Computed values

* Mg₃HgSe₄ (Pmn2₁), selenium-on-mercury antisite defect (Se_Hg): r2SCAN+rVV10 with HSE06 band edges transition level above valence band (+2/+1) 0.37 eV, transition level below conduction band (+2/+1) 2.20 eV, transition level above valence band (+1/0) 0.75 eV, transition level below conduction band (+1/0) 1.82 eV, transition level above valence band (0/-2) 1.90 eV, transition level below conduction band (0/-2) 0.67 eV
* 2H-MoS2 (P63/mmc), Cl on S's site: HSE06 transition level above valence band (+1/0) 0.89 eV, transition level below conduction band (+1/0) 0.55 eV
* Zn₂AlO₂N (Cmc2₁), zinc vacancy defect (v_Zn): HSE06 (remark: further charges may be stable) transition level above valence band (+2/0) 0.30 eV, transition level below conduction band (+2/0) 3.01 eV, transition level above valence band (0/-1) 0.81 eV, transition level below conduction band (0/-1) 2.50 eV, transition level above valence band (-1/-2) 2.67 eV, transition level below conduction band (-1/-2) 0.64 eV
* BaP₈ (P1̄), barium vacancy defect (v_Ba): HSE06 (remark: further charges may be stable) transition level above valence band (-1/-2) 0.48 eV, transition level below conduction band (-1/-2) 0.96 eV
* LiHo3Ge2O8F2 (C2/c), interstitial H: r2SCAN with HSE06 band edges (remark: 4f levels left out) transition level above valence band (+1/-1) 4.18 eV, transition level below conduction band (+1/-1) 2.00 eV
* 4H-AlN (P6₃mc), nitrogen vacancy defect (v_N), crystallographic site 2a located at 0, 0, 0.31: HSE06 transition level above valence band (0/-1) 4.65 eV, transition level below conduction band (0/-1) 0.66 eV
* CaV₂O₆ (C2/m), oxygen vacancy defect (Va_O), crystallographic site 4i, (x, y, z) = (0.09, 0, 0.73): r2SCAN with HSE06 band edges (remark: further charges may be stable) transition level above valence band (+2/+1) 2.25 eV, transition level below conduction band (+2/+1) 2.25 eV, transition level above valence band (+1/0) 3.93 eV, transition level below conduction band (+1/0) 0.58 eV
* GeSi₃ (P4̄m2), antimony-for-germanium substitution (Sb_Ge): r2SCAN with HSE06 band edges (remark: further charges may be stable) transition level above valence band (+1/0) 0.90 eV, transition level below conduction band (+1/0) 0.03 eV
* InGaZnO₄ (P2/m), tin–nitrogen complex (Sn_In–N_O), ordered alloy structure: r2SCAN transition level above valence band (+1/0) 0.23 eV
* Zn₂GeSiP₄ (I4̄), iron-for-zinc substitution (Fe_Zn), 2c lattice site at (0, 0.5, 0.25) in reduced coordinates: HSE06 transition level above valence band (0/-1) 1.55 eV, transition level below conduction band (0/-1) 0.34 eV
* corundum-type Ga₂O₃, nitrogen-for-oxygen substitution (N_O): HSE06 transition level above valence band (0/-1) 2.21 eV, transition level below conduction band (0/-1) 2.41 eV; vs measured: Ga2O3 (β, C2/m): defect level above the valence band = 0.165 eV (film, for N, acceptor)
* SiSe₂ (I4̄2d), selenium-on-silicon antisite defect (Se_Si): HSE06 transition level above valence band (+2/+1) 0.54 eV, transition level below conduction band (+2/+1) 2.74 eV, transition level above valence band (+1/0) 0.67 eV, transition level below conduction band (+1/0) 2.61 eV, transition level above valence band (0/-1) 1.84 eV, transition level below conduction band (0/-1) 1.44 eV
* cubic BaSnO3 (Pm-3m), interstitial O: HSE06 transition level above valence band (+1/0) 0.56 eV, transition level below conduction band (+1/0) 1.95 eV
* MgBeSn₂P₄ (I4̄), magnesium vacancy defect (v_Mg): DD-RSH-CAM (remark: further charges may be stable) transition level above valence band (+2/+1) 0.53 eV, transition level below conduction band (+2/+1) 1.45 eV, transition level above valence band (+1/0) 0.84 eV, transition level below conduction band (+1/0) 1.14 eV, transition level above valence band (0/-2) 1.17 eV, transition level below conduction band (0/-2) 0.81 eV
* low quartz (SiO₂), silicon–oxygen divacancy (v_Si–v_O): PBE0 transition level above valence band (0/-1) 4.21 eV
* BaThBr₆ (Pmma), potassium-for-barium substitution (K_Ba): r2SCAN+rVV10 with HSE06 band edges (remark: further charges may be stable) transition level above valence band (0/-1) 0.93 eV, transition level below conduction band (0/-1) 3.06 eV
* amorphous La₁₈.₁₈Hf₁₈.₁₈O₆₃.₆₄, hydrogen-for-oxygen substitution (H_O), averaged over sites: HSE06 (remark: this method failed its lab check; a learned potential made the glass; the carrier often lies away from the defect) transition level above valence band (+1/0) 4.48 eV, transition level below conduction band (+1/0) 0.85 eV, transition level above valence band (0/-1) 4.38 eV, transition level below conduction band (0/-1) 0.95 eV, transition level above valence band (+1/-1) 4.43 eV, transition level below conduction band (+1/-1) 0.90 eV
* hexagonal La2O3 (P-3m1), Pd on La's site: r2SCAN with HSE06 band edges (remark: further charges may be stable) transition level above valence band (-1/-3) 3.28 eV, transition level below conduction band (-1/-3) 2.01 eV
* AuAsO₄ (C2/c), germanium-for-arsenic substitution (Ge_As): r2SCAN with HSE06 band edges (remark: further charges may be stable) transition level above valence band (0/-1) 1.51 eV, transition level below conduction band (0/-1) 2.21 eV
* w-BN, nitrogen-on-boron antisite defect (N_B): r2SCAN with HSE06 band edges transition level above valence band (-1/-2) 5.10 eV, transition level below conduction band (-1/-2) 1.43 eV
* rock-salt BaS (Fm-3m), P on S's site: r2SCAN+rVV10 with HSE06 band edges (remark: further charges may be stable) transition level above valence band (+3/0) 0.79 eV, transition level below conduction band (+3/0) 2.33 eV, transition level above valence band (0/-1) 1.69 eV, transition level below conduction band (0/-1) 1.43 eV
* AgIn5Se8 (P-42m), Tb on Ag's site: r2SCAN+rVV10 with HSE06 band edges (remark: further charges may be stable; 4f levels left out) transition level above valence band (+2/+1) 1.12 eV, transition level below conduction band (+2/+1) 0.06 eV, transition level above valence band (+1/0) 1.17 eV, transition level below conduction band (+1/0) 0.02 eV
* MgCdO₂ (R3m), promethium-for-cadmium substitution (Pm_Cd): r2SCAN with HSE06 band edges (remark: further charges may be stable; 4f levels left out) transition level above valence band (+1/0) 2.12 eV, transition level below conduction band (+1/0) 0.06 eV
* Sb₂Te₂S (R3̄m), sulfur-on-antimony antisite defect (S_Sb): r2SCAN+rVV10 with HSE06 band edges transition level above valence band (0/-1) 0.00 eV, transition level below conduction band (0/-1) 0.46 eV
* ThOSe (P4/nmm), hydrogen interstitial defect (Hᵢ): r2SCAN with HSE06 band edges transition level above valence band (+1/-1) 1.22 eV, transition level below conduction band (+1/-1) 0.39 eV
* Ba₂WO₃F₄ (Cc), sulfur-for-fluorine substitution (S_F), crystallographic site 4a located at 0.46, 0.17, 0.19: r2SCAN with HSE06 band edges (remark: further charges may be stable) transition level above valence band (+3/+1) 2.36 eV, transition level below conduction band (+3/+1) 2.93 eV
* amorphous Ti₃₃.₃₃O₆₆.₆₇, carbon-for-oxygen substitution (C_O), averaged over sites: HSE06 (remark: this method failed its lab check; a learned potential made the glass) transition level above valence band (+1/0) 3.15 eV, transition level below conduction band (+1/0) 1.09 eV, transition level above valence band (+2/0) 3.28 eV, transition level below conduction band (+2/0) 0.96 eV
* Ba₃P₆O₆N₈ (P3̄), oxygen-on-nitrogen antisite defect (O_N), at (x, y, z) = (0.02, 0.33, 0.4), Wyckoff 6g: HSE06 transition level above valence band (+1/-1) 3.44 eV, transition level below conduction band (+1/-1) 2.58 eV
* Ag2CdSiSe3S (Cm), In on Cd's site: DD-RSH-CAM transition level above valence band (+1/-1) 1.62 eV, transition level below conduction band (+1/-1) 0.30 eV
* vysotskite (PdS) (P42/m), interstitial Cu: r2SCAN with HSE06 band edges transition level above valence band (+1/0) 0.83 eV, transition level below conduction band (+1/0) 0.02 eV
* Cd₃Se₂S (Cc), sulfur-on-cadmium antisite defect (S_Cd), crystallographic site 4a located at 0.02, 0.42, 0.01: DD-RSH-CAM transition level above valence band (-1/-2) 2.03 eV, transition level below conduction band (-1/-2) 0.17 eV
* ZnSnF₆ (R3̄), lithium-for-zinc substitution (Li_Zn): r2SCAN with HSE06 band edges (remark: further charges may be stable) transition level above valence band (0/-1) 1.99 eV, transition level below conduction band (0/-1) 4.37 eV